First-principles data

With r²SCAN+D4, we obtain for NbTe4I [P-1, No. 2] a total magnetic moment per formula unit of 0.00 μB. With r²SCAN+rVV10, we obtain for CaLu2Po4 [P2/m, No. 10] a magnetic moment of 0.00 μB per formula unit. With DFT-r2SCAN, we obtain for TlPbIn9Hf3(BO3)14 [R3, No. 146] a magnetic moment of 0.00 μB per formula unit. With revPBE, we obtain for Co2PtAl [Pmmm] (remark: another spin order may be lower) a total spin moment per formula unit of 2.61 μB.